Computed values

CsKSiSe3 in C2/m
functional: r2SCAN+rVV10
field gradient Vzz (Cs): 4.52 ×10²¹ V/m²
field gradient's asymmetry (Cs): 0.29
quadrupole coupling size (Cs): 0.375 MHz
highest NQR line (Cs): 0.080 MHz
field gradient Vzz (K): -0.84 ×10²¹ V/m²
field gradient's asymmetry (K): 0.75

ordered Cd₀.₅Zn₀.₅BeS₂ in P3m1, No. 156
functional: SevenNet-l3i5 (machine-learned potential)
formation energy: -0.80 eV/atom

manganese iron silicide Mn₂FeSi in F-43m, No. 216, j: 0.2, double counting: fixed, bands: r2scan, kelvin: 600, wavelength: 5000
functional: r2SCAN+DMFT at 600 K with J = 0.2 eV and a fixed double counting
paramagnet's gap in DMFT's optics: 0.0 eV
reflectance at 5000 nm by DMFT: 80 %
absorption coefficient at 5000 nm by DMFT: 21.5 per μm
weight of the conductivity under 0.5 eV by DMFT, as a share of the bands': 76 %
solar absorptance of a metal's flat surface by DMFT: 35 %
daylight transmittance of a metal's 10 nm film by DMFT: 16 %

tantalum niobium carbide TaNb₄C₄ in I4/m, No. 87
functional: DFT (r2SCAN)
shear modulus: 167 GPa
Young's modulus: 413 GPa
Poisson ratio: 0.24
density: 9.02 g/cm³
hydrostatic bulk modulus: 262 GPa
universal anisotropy index: 0.25

trigonal BeF₂ (10-11) deposited on cubic Si (110)
functional: r2SCAN+rVV10
work of separation: 0.802 J/m²
shortest distance across: 1.75 Å
interface dipole: 0.148 eV

cesium zirconium fluoride Cs₂ZrF₆ in P-3m1, No. 164, missing F atom
functional: hybrid DFT (HSE06)
transition level above valence band (+1/0): 7.24 eV
transition level below conduction band (+1/0): 1.98 eV
transition level above valence band (0/-1): 8.73 eV
transition level below conduction band (0/-1): 0.49 eV

cesium cobalt chloride Cs₃CoCl₅ in I4/mcm, No. 140
functional: r2SCAN+U+rVV10
mean Bader charge (Cs): 0.87 e
mean Bader charge (Co): 1.20 e
mean Bader charge (Cl): -0.76 e

trigonal PtSe₂ (0001) deposited on hexagonal Mg (10-10), coincidence cell 4
functional: r2SCAN+rVV10
work of separation: 0.934 J/m²
shortest distance across: 2.58 Å
contact potential: 1.30 eV

Ni-Pt compound Ni₃Pt in I4/mmm, No. 139
functional: r2SCAN+SOC
magnetic anisotropy constant: 3.52 MJ/m³
magnetic anisotropy energy: 0.35 meV per magnetic atom
magnetic anisotropy field: 13 T
magnetic hardness parameter: 3.07
bound on the energy product: 94 kJ/m³
spin magnetisation: 0.69 T
measured: Ni0.75Pt0.25 (alloy): saturation moment per atom 0.44 μB

ordered Cd₀.₂Mg₀.₄Zn₀.₄O in C2, No. 5
functional: DFT (LDA)
remark: doubtful: it includes the strain energy of another functional's geometry
formation energy: -2.06 eV/atom

C₁₄H₁₃NOS in P2₁, No. 4
functional: r2SCAN+rVV10
electrons per atom (filled shells, N 2p): 3.3
band centre from the valence band top (filled shells, N 2p): -6.44 eV
electrons per atom (filled shells, S 3p): 4.0
band centre from the valence band top (filled shells, S 3p): -2.70 eV

Ca3Ni8Cu in R-3m
functional: DFT (r2SCAN)
elastic constant (C11): 178 GPa
elastic constant (C12): 85.8 GPa
elastic constant (C13): 67.4 GPa
elastic constant (C33): 194 GPa
elastic constant (C44): 51.3 GPa
elastic constant (C14): 8.5 GPa

TiGeO4 in P21/c, holes
functional: HSE06+SOC
highest power factor over relaxation time (300 K): 5.3 ×10¹⁰ W/(m K² s)
highest power factor over relaxation time (600 K): 14 ×10¹⁰ W/(m K² s)
highest power factor over relaxation time (900 K): 24 ×10¹⁰ W/(m K² s)

magnesium silver tin selenide MgAg₂SnSe₄ in I-42m, No. 121
functional: SevenNet-l3i5+D3(BJ) (machine-learned potential)
lowest optical phonon at the zone centre (negative if imaginary): 25.92 cm⁻¹

Cs2PbBe2Se4 in C2/m
functional: r2SCAN+rVV10
energy above hull: 53 meV/atom
cohesive energy: 3.60 eV/atom
density: 5.35 g/cm³
formation energy with spin-orbit coupling: -0.993 eV/atom

calcium zinc tin arsenide CaZnSnAs₂ in Cmc2₁, No. 36
functional: DFT (r2SCAN)
electrons per atom (filled shells, Zn 3d): 10
band centre from the valence band top (filled shells, Zn 3d): -7.26 eV
electrons per atom (filled shells, Sn 5s): 1.7
band centre from the valence band top (filled shells, Sn 5s): -6.35 eV
electrons per atom (filled shells, Sn 5p): 2.3
electrons per atom (filled shells, As 4s): 1.7